Calculated properties

InTe (I4/mcm), (101) surface, 5.4 Å film
functional: WC
surface ionization potential (IP): 4.66 eV

Mn3BaRb4F12 (Im-3m, cubic)
functional: r2SCAN+U
formation energy per atom: -3.13 eV/atom

Ga3RhRu2 (P4/mmm, tetragonal)
functional: r²SCAN
ruthenium 4d occupation number per atom: 7.5
Ru 4d-band center vs. EF (occupied states): -2.06 eV
rhodium 4d occupation number per atom: 8.4
Rh 4d-band center vs. EF (occupied states): -2.66 eV
gallium 4s occupation number per atom: 0.9
Ga 4s-band center vs. EF (occupied states): -7.60 eV

LaPd (P63/mmc)
functional: GGA-PBEsol
formation energy per atom: -0.69 eV/atom
lab value: LaPd (Cmcm): formation enthalpy = -150 kJ/mol (298 K, high temperature calorimetry)

ScMnNiGe2 (I-4m2)
functional: r²SCAN
mean atoms-in-molecules (AIM) charge on Sc: 1.59 e
mean atoms-in-molecules (AIM) charge on Mn: 0.54 e
mean atoms-in-molecules (AIM) charge on Ni: -0.35 e
mean atoms-in-molecules (AIM) charge on Ge: -0.89 e

Cu8AuAl2 (C2/m)
functional: r²SCAN
Cu–Al nearest-neighbor distance: 2.51 angstrom
closest Cu–Cu contact distance: 2.51 angstrom
Cu–Au nearest-neighbor distance: 2.62 angstrom

La2Te4O11(101) (C2/c, monoclinic), terminated by Te over O, from the bulk band edges
functional: r²SCAN
surface ionization potential (IP): 5.80 eV

AcLaTl2Se2S2 (P2/m)
functional: optB86b-vdW
remark: doubtful
electron effective mass: 0.77 mₑ

Pt10InSn (C2/m)
functional: HSE
calculated E_gap: 0.00 eV

LiFeGe2O6 (C2/c)
functional: r2SCAN+U
oxygen 2p occupation number per atom: 5.1
oxygen 2p band centre (filled states only, valence band top at zero): -2.60 eV

Rb4As2Se5 (Cm, monoclinic)
functional: r2SCAN+rVV10
rubidium 4p occupation number per atom: 6.0
rubidium 4p band centre (filled states only, valence band top at zero): -10.63 eV
arsenic 4s occupation number per atom: 1.8
arsenic 4s band centre (filled states only, valence band top at zero): -10.42 eV
arsenic 4p occupation number per atom: 3.0
selenium 4p occupation number per atom: 4.8

Ga4HgSb4Te (R3m, rhombohedral), holes
functional: r2SCAN + SOC
remark: The undoped crystal's own electrons and holes change the coefficient by 10 μV/K or more up to 10¹⁸ per cm³ at 300 K, up to 10¹⁹ at 600 K and up to 10¹⁹ at 900 K, and the second set's often at heavier doping and lower temperature too. Those values, of which some even have their sign reversed, hang on the gap, and on giving electrons and holes the same relaxation time. r2SCAN can close a real gap. HSE06 gives these bands a gap of 0.34 eV
(PF/τ)_max (600 K, abs(S) ≥ 100 μV/K): 6.8 ×10¹⁰ W/(m K² s)
(PF/τ)_max (900 K, abs(S) ≥ 100 μV/K): 15 ×10¹⁰ W/(m K² s)

AgHgSI (Pmma)
functional: r2SCAN+rVV10 and r2SCAN
frequency of the strongest IR mode: 326 1/cm
integrated intensity of the strongest infrared absorption band: 95.4 km/mol
sum of IR intensities: 399 km/mol
wavenumber of the highest-lying longitudinal polar phonon: 344 1/cm

CdBa2SeO6 (Fm-3m, cubic)
functional: MACE-MPA-0 (machine-learned potential)
V/N: 14.3 Å3/atom

InPt5Mg4 (P4/mmm, tetragonal)
functional: r²SCAN
shear elastic modulus: 62.1 GPa
modulus of elasticity: 162 GPa
Poisson coefficient: 0.31
crystal density: 12.4 g/cc
bulk modulus (K): 141 GPa
universal anisotropy factor AU: 0.69

Tl3MnNp2Te6 (C2/m)
functional: r2SCAN+rVV10
μ0M: 0.35 T
spin polarization at the Fermi level: 90 %